DFT results

When trigonal Na2Ba2Ag2Pb3Bi2Te7 (P3m1, No. 156) is calculated with r²SCANh, the volume of the conventional unit cell is 641.3 Å³, the number of formula units Z is 1 and the volume per atom is 35.63 Å³.
We ran MACE-MPA-0 (machine-learned potential) on tetragonal TiZr3O8 (P-4m2, No. 115) and found that its volume of the conventional unit cell (12 atoms) is 137.0 Å³ and its volume per atom is 11.42 Å³.
When rhombohedral Pb3ZnSe3Te (R3m, No. 160) is calculated with DFT-PBEsol, the unit cell volume (hexagonal axes, 24 atoms) is 642.3 Å³.
We ran DFT-r2SCAN on TbFeO3 (Pnma) and found that its cell volume (20 atoms) is 225.4 Å³ and its volume per atom is 11.27 Å³.